Simulation summary

When PtCrPaO6 in P-31c is calculated with DFT-r2SCAN, the field gradient Vzz (Cr) is -0.009 ×10²¹ V/m², the field gradient's asymmetry (Cr) is 0.00, the quadrupole coupling size (Cr) is 0.033 MHz, the highest NQR line (Cr) is 0.017 MHz, the field gradient Vzz (O) is 13.1 ×10²¹ V/m² and the field gradient's asymmetry (O) is 0.51.

We ran r2SCAN+rVV10 on CdYCsS$_3$ in Cmcm, orthorhombic and found that its field gradient Vzz (Cs) is 6.67 ×10²¹ V/m², its field gradient's asymmetry (Cs) is 0.22, its quadrupole coupling size (Cs) is 0.553 MHz, its highest NQR line (Cs) is 0.118 MHz, its field gradient Vzz (Y) is 4.23 ×10²¹ V/m² and its field gradient's asymmetry (Y) is 0.67.

When RbCsGeOSeS in C2/m, monoclinic is calculated with r2SCAN+rVV10, the field gradient Vzz (Cs) is 8.62 ×10²¹ V/m², the field gradient's asymmetry (Cs) is 0.64, the quadrupole coupling size (Cs) is 0.715 MHz, the highest NQR line (Cs) is 0.147 MHz, the field gradient Vzz (Rb) is 3.60 ×10²¹ V/m² and the field gradient's asymmetry (Rb) is 0.01.

When LiH2PO3 in Pna21 is calculated with DFT-r2SCAN, the field gradient Vzz (Li) is 0.093 ×10²¹ V/m², the field gradient's asymmetry (Li) is 0.21, the quadrupole coupling size (Li) is 0.090 MHz, the highest NQR line (Li) is 0.045 MHz, the field gradient Vzz (P) is 4.61 ×10²¹ V/m² and the field gradient's asymmetry (P) is 0.28.

When GaLaSr$_2$Se$_5$ in Cmc2$_1$, orthorhombic is calculated with r2SCAN+rVV10, the field gradient Vzz (La) is 1.14 ×10²¹ V/m², the field gradient's asymmetry (La) is 0.25, the quadrupole coupling size (La) is 5.68 MHz, the highest NQR line (La) is 1.21 MHz, the field gradient Vzz (Ga) is -4.54 ×10²¹ V/m² and the field gradient's asymmetry (Ga) is 0.26.

We ran DFT-r2SCAN on PdAc$_2$RaO$_5$ in P4/mbm, tetragonal and found that its field gradient Vzz (Ra) is -12.9 ×10²¹ V/m², its field gradient's asymmetry (Ra) is 0.00, its field gradient Vzz (Ac) is 20.7 ×10²¹ V/m² and its field gradient's asymmetry (Ac) is 0.32.

When MgCo6As4 in P-6m2 is calculated with DFT-r2SCAN, the field gradient Vzz (Mg) is -0.25 ×10²¹ V/m², the field gradient's asymmetry (Mg) is 0.56, the quadrupole coupling size (Mg) is 1.21 MHz and the highest NQR line (Mg) is 0.344 MHz.

When CaInBi in Pnma is calculated with r2SCAN+rVV10, the field gradient Vzz (Ca) is 0.73 ×10²¹ V/m², the field gradient's asymmetry (Ca) is 0.83, the quadrupole coupling size (Ca) is 0.722 MHz, the highest NQR line (Ca) is 0.143 MHz, the field gradient Vzz (In) is 10.9 ×10²¹ V/m² and the field gradient's asymmetry (In) is 0.59.

When MnReF6 in R-3 is calculated with r2SCAN+U, the field gradient Vzz (Mn) is -0.71 ×10²¹ V/m², the field gradient's asymmetry (Mn) is 0.00, the quadrupole coupling size (Mn) is 5.63 MHz, the highest NQR line (Mn) is 1.69 MHz, the field gradient Vzz (Re) is -1.79 ×10²¹ V/m² and the field gradient's asymmetry (Re) is 0.00.

We ran r2SCAN+rVV10 on AuCs$_4$I$_2$Br in P2/m, monoclinic and found that its field gradient Vzz (Br) is -0.82 ×10²¹ V/m², its field gradient's asymmetry (Br) is 0.03, its quadrupole coupling size (Br) is 6.09 MHz and its highest NQR line (Br) is 3.05 MHz.

We ran DFT-r2SCAN on Al$_2$Ga$_{12}$Zn$_5$ in C2/m, monoclinic and found that its field gradient Vzz (Al) is 1.08 ×10²¹ V/m², its field gradient's asymmetry (Al) is 0.28, its quadrupole coupling size (Al) is 3.82 MHz and its highest NQR line (Al) is 1.13 MHz.

We ran DFT-r2SCAN on Pt3In2Ge in Cmcm and found that its field gradient Vzz (In) is -10.0 ×10²¹ V/m², its field gradient's asymmetry (In) is 0.33, its quadrupole coupling size (In) is 188 MHz, its highest NQR line (In) is 31.0 MHz, its field gradient Vzz (Ge) is 5.90 ×10²¹ V/m² and its field gradient's asymmetry (Ge) is 0.68.

When Pd$_9$Sr$_2$Ba in R-3m, rhombohedral is calculated with DFT-r2SCAN, the field gradient Vzz (Ba) is 10.5 ×10²¹ V/m², the field gradient's asymmetry (Ba) is 0.00, the quadrupole coupling size (Ba) is 60.2 MHz, the highest NQR line (Ba) is 30.1 MHz, the field gradient Vzz (Sr) is 1.38 ×10²¹ V/m² and the field gradient's asymmetry (Sr) is 0.00.

When RhPd$_3$Te$_8$ in C2/m, monoclinic is calculated with r2SCAN+rVV10, the field gradient Vzz (Rh) is 2.86 ×10²¹ V/m² and the field gradient's asymmetry (Rh) is 0.36.

When Ca2BiSbO6 in P21/m is calculated with DFT-r2SCAN, the field gradient Vzz (Bi) is -42.4 ×10²¹ V/m², the field gradient's asymmetry (Bi) is 0.21, the quadrupole coupling size (Bi) is 432 MHz, the highest NQR line (Bi) is 71.8 MHz, the field gradient Vzz (Sb) is 21.6 ×10²¹ V/m² and the field gradient's asymmetry (Sb) is 0.04.

When Sc2TiZnO in P4/mmm is calculated with DFT-r2SCAN, the field gradient Vzz (Sc) is 1.63 ×10²¹ V/m², the field gradient's asymmetry (Sc) is 0.83, the quadrupole coupling size (Sc) is 8.67 MHz, the highest NQR line (Sc) is 1.72 MHz, the field gradient Vzz (Ti) is -3.91 ×10²¹ V/m² and the field gradient's asymmetry (Ti) is 0.00.

We ran r2SCAN+U on NiY$_2$GeO$_6$ in P2$_1$/c, monoclinic and found that its field gradient Vzz (Ge) is 1.87 ×10²¹ V/m², its field gradient's asymmetry (Ge) is 0.52, its quadrupole coupling size (Ge) is 8.85 MHz and its highest NQR line (Ge) is 1.44 MHz.

When BaInNpO6 in P-31c is calculated with DFT-r2SCAN, the field gradient Vzz (Ba) is -6.67 ×10²¹ V/m², the field gradient's asymmetry (Ba) is 0.00, the quadrupole coupling size (Ba) is 38.1 MHz, the highest NQR line (Ba) is 19.0 MHz, the field gradient Vzz (In) is 3.42 ×10²¹ V/m² and the field gradient's asymmetry (In) is 0.00.

We ran DFT-r2SCAN on Sn$_4$Am$_3$BiO$_{14}$ in R-3m, rhombohedral and found that its field gradient Vzz (Bi) is -19.9 ×10²¹ V/m², its field gradient's asymmetry (Bi) is 0.00, its quadrupole coupling size (Bi) is 203 MHz and its highest NQR line (Bi) is 33.8 MHz.

We ran DFT-r2SCAN on GaCrNbC in P-3m1, trigonal and found that its field gradient Vzz (Nb) is 2.27 ×10²¹ V/m², its field gradient's asymmetry (Nb) is 0.00, its quadrupole coupling size (Nb) is 17.6 MHz, its highest NQR line (Nb) is 2.93 MHz, its field gradient Vzz (Cr) is 1.00 ×10²¹ V/m² and its field gradient's asymmetry (Cr) is 0.00.

When Al$_4$La$_3$Si$_2$ in C2/m, monoclinic is calculated with DFT-r2SCAN, the field gradient Vzz (Si) is -0.83 ×10²¹ V/m² and the field gradient's asymmetry (Si) is 0.21.

We ran DFT-r2SCAN on VNb$_4$Ta$_3$ in P4/mmm, tetragonal and found that its field gradient Vzz (V) is -0.37 ×10²¹ V/m², its field gradient's asymmetry (V) is 0.00, its quadrupole coupling size (V) is 0.465 MHz and its highest NQR line (V) is 0.100 MHz.

When Sc2FeNiC in P4/mmm is calculated with DFT-r2SCAN, the field gradient Vzz (Sc) is -8.15 ×10²¹ V/m², the field gradient's asymmetry (Sc) is 0.24, the quadrupole coupling size (Sc) is 43.4 MHz, the highest NQR line (Sc) is 9.24 MHz, the field gradient Vzz (Fe) is -11.7 ×10²¹ V/m² and the field gradient's asymmetry (Fe) is 0.00.

When C$_{16}$H$_{18}$CdN$_{12}$O$_2$S$_2$ in P-1, triclinic is calculated with r2SCAN+rVV10, the field gradient Vzz (Cd) is -7.49 ×10²¹ V/m², the field gradient's asymmetry (Cd) is 0.95, the field gradient Vzz (O) is -14.8 ×10²¹ V/m², the field gradient's asymmetry (O) is 0.72, the quadrupole coupling size (O) is 9.18 MHz and the highest NQR line (O) is 2.54 MHz.

When ZnIrNi$_{14}$ in Amm2, orthorhombic is calculated with DFT-r2SCAN, the field gradient Vzz (Zn) is -3.81 ×10²¹ V/m², the field gradient's asymmetry (Zn) is 0.07, the quadrupole coupling size (Zn) is 11.2 MHz and the highest NQR line (Zn) is 3.37 MHz.

We ran DFT-r2SCAN on Ga$_3$Cu$_2$Pd in Pmc2$_1$, orthorhombic and found that its field gradient Vzz (Pd) is 3.82 ×10²¹ V/m², its field gradient's asymmetry (Pd) is 0.38, its quadrupole coupling size (Pd) is 61.0 MHz and its highest NQR line (Pd) is 17.8 MHz.

When Sr2(OH)2IBr in Cm is calculated with DFT-r2SCAN, the field gradient Vzz (I) is 3.90 ×10²¹ V/m², the field gradient's asymmetry (I) is 0.66, the quadrupole coupling size (I) is 64.8 MHz, the highest NQR line (I) is 18.1 MHz, the field gradient Vzz (Br) is 2.06 ×10²¹ V/m² and the field gradient's asymmetry (Br) is 0.33.

We ran DFT-r2SCAN on Sn$_3$Co$_2$Zr$_3$ in Cmcm, orthorhombic and found that its field gradient Vzz (Co) is -5.03 ×10²¹ V/m², its field gradient's asymmetry (Co) is 0.58, its quadrupole coupling size (Co) is 51.1 MHz and its highest NQR line (Co) is 10.6 MHz.

We ran r2SCAN+rVV10 on V$_2$Ba$_3$S$_7$ in P6$_3$, hexagonal and found that its field gradient Vzz (Ba) is -9.95 ×10²¹ V/m², its field gradient's asymmetry (Ba) is 0.94, its quadrupole coupling size (Ba) is 56.8 MHz and its highest NQR line (Ba) is 32.3 MHz.

When CaSbO$_2$I in Cmcm, orthorhombic is calculated with DFT-r2SCAN, the field gradient Vzz (I) is 9.28 ×10²¹ V/m², the field gradient's asymmetry (I) is 0.35, the quadrupole coupling size (I) is 154 MHz and the highest NQR line (I) is 45.3 MHz.

We ran DFT-r2SCAN on L12 Co$_3$V and found that its field gradient Vzz (V) is 0.00 ×10²¹ V/m², its field gradient Vzz (Co) is -1.50 ×10²¹ V/m², its field gradient's asymmetry (Co) is 0.00, its quadrupole coupling size (Co) is 15.2 MHz and its highest NQR line (Co) is 3.26 MHz.

When Ni$_6$La$_{12}$Ge in Im-3, cubic is calculated with DFT-r2SCAN, the field gradient Vzz (La) is -5.67 ×10²¹ V/m², the field gradient's asymmetry (La) is 0.61, the quadrupole coupling size (La) is 28.2 MHz, the highest NQR line (La) is 5.81 MHz, the field gradient Vzz (Ni) is 6.93 ×10²¹ V/m² and the field gradient's asymmetry (Ni) is 0.45.